Task: estimate the GFN1-xTB (tight binding) result for SnSi3Ge4 in Amm2.
Answer: unit cell volume 386.1 Å³ and number of formula units Z 2

Task: estimate the vdW-DF3-opt1 result for Hg₂CdTe₃ in Cmc2₁.
Answer: volume of the conventional unit cell 844.1 Å³ and number of formula units Z 4

Q: What does PBE+D3 give for SnSSe in P3m1?
A: The conventional cell volume (6 atoms) is 149.8 Å³ and the volume per atom is 24.97 Å³.

Task: estimate the r2SCAN+rVV10 result for AgYTe₂ in P3m1.
Answer: unit cell volume 125.3 Å³ and number of formula units Z 1